Calculated properties

Q: What does LDA give for VCrPt6 (P-6m2)?
A: The total magnetic moment per formula unit is 2.28 μB.

Task: estimate the r²SCAN result for hexagonal Mg2Ni.
Answer: magnetic moment 0.00 μB per formula unit

Q: What does r²SCAN+D3(BJ) give for triclinic C14H8Fe2N6O4S4 (P-1) (remark: other calculations of this phase find no net moment)?
A: The total magnetic moment per formula unit is 2.00 μ_B.

Q: What does r²SCAN give for LaGaN2 (I-42d)?
A: The net magnetic moment is 0.00 μB/formula unit.

Task: estimate the r²SCAN result for monoclinic MnCo2 (C2/m).
Answer: net moment per formula unit 7.2 μB

Task: estimate the r²SCAN result for tetragonal RhPb2 (I4/mmm).
Answer: magnetic moment per formula unit 0.41 μB

Task: estimate the r²SCAN result for trigonal NaSc24Sb6N21 (P-31m).
Answer: total magnetic moment per formula unit 0.00 μB

Task: estimate the r²SCAN+SOC result for CaNd2Ni4Ga2 (C2/m) (remark: another spin order may be lower).
Answer: magnetic moment 6.68 μB/formula unit

Q: What does r²SCAN give for orthorhombic Gd3InSi (Cmmm)?
A: The net magnetic moment is 23.94 μB/formula unit.

Q: What does r²SCAN give for TiV3C4 (R-3m)?
A: The magnetic moment is 0.00 μB per formula unit.

Q: What does LDA give for cubic CoPb (Pm-3m) (remark: another spin order may be lower)?
A: The total spin moment per formula unit is 0.77 μB.

Q: What does r²SCAN give for trigonal GaAl2P3 (P3m1)?
A: The magnetic moment is 0.00 μB per formula unit.